Simulation summary

formula  symmetry  case  theory  remark  result
SnGe  P3m1  -0.75% biaxial strain in the (11-20) plane  MACE-MPA-0+D3(BJ) (machine-learned potential)  -  E(ε) − E(0) 1.011 meV/atom; mean biaxial stress (tension positive) -0.782 GPa
ZnSiN2  I-42d  +1% biaxial strain in the (001) plane  DFT-PBEsol  -  E(ε) − E(0) 1.526 meV/atom; mean biaxial stress (tension positive) 2.675 GPa
AlSCl  R3m  +0.8% uniaxial strain along [11-20]  PET-OMAD-S+D3(BJ) (machine-learned potential)  -  E(ε) − E(0) 0.331 meV/atom; uniaxial normal stress (compression negative) 0.617 GPa
Ta3Cu5  P4/mmm, No. 123  +1.6% biaxial strain in the (001) plane  DFT-PBEsol  doubtful  E(ε) − E(0) 4.073 meV/atom